Simulation summary

B3 magnesium telluride by a thermal average over PBEsol's bands (fitted to HSE06's, with spin-orbit coupling) -> valence-band conductivity effective mass based on HSE06 bands 0.901 mₑ
zinc-blende beryllium sulfide (F-43m) by a thermal average over PBEsol's bands (fitted to HSE06's, with spin-orbit coupling) -> valence-band conductivity effective mass based on HSE06 bands 0.770 mₑ